| formula | symmetry | system | functional | remark | result |
|---|---|---|---|---|---|
| Ca2SnSe4 | Cmmm | - | r2SCAN+rVV10 | - | calculated min. direct gap 0.70 eV; calculated electronic band gap E_g with SOC included 0.64 eV |
| PbAlO(BO3) | Pnma | (101) surface plane, O-terminated, with B, Pb, 2 O, Pb and O beneath, from the bulk band edges | r²SCAN | - | E_vac − E_CBM 3.4 eV |
| Mg5SeS4 | I4/mmm | - | Boltzmann equation in the hybrid HSE06 | - | ratio of coherences' conductivity κ_C to total lattice thermal conductivity at 300 K (Boltzmann equation, HSE06) 7.00 %; κ_L anisotropy (max/min) at 300 K from the HSE06 phonon BTE 1.48; lattice thermal conductivity along the least conductive direction at 300 K (BTE, HSE06) 5.34 W/(m K); phonon ⟨Γ/ω⟩ at 300 K (HSE06, BTE) 2.40 %; directionally averaged HSE06 κ_L at 300 K 7.03 W/(m K) |
| cubic copper(111) grown on trigonal neodymium oxysulfide (0001) | - | - | r2SCAN+rVV10 | this method failed a lab check: work of separation | separation work 1.07 J/m^2 |
| ScAuAl2 | Cmcm | - | r²SCAN | - | mean atoms-in-molecules (AIM) charge on Sc 1.52 e; mean atoms-in-molecules (AIM) charge on Au -3.41 e; mean atoms-in-molecules (AIM) charge on Al 0.94 e |
| SmCo9Si4 | I4/mcm | - | r²SCAN | - | main component V_zz of the EFG tensor at Si -1.98 ×10²¹ V/m²; EFG asymmetry parameter η at the Si site 0.62 |
| Y2ZnGe3 | Pnma | - | r²SCAN | - | mean Bader basin volume V_Bader of Y 16.2 Å3; mean Bader basin volume V_Bader of Zn 16.1 Å3; mean Bader basin volume V_Bader of Ge 25.7 Å3 |
| Ba2Cd2SeS3O16 | P1 | - | r²SCAN | - | D_calc 4.660 g cm⁻³; nearest-neighbor distance averaged over all atoms 1.702 Å; length of lattice vector a 5.045 Å; b 8.061 Å; c-axis length 8.745 Å; avg. distance from S to its 4 NNs 1.479 Å |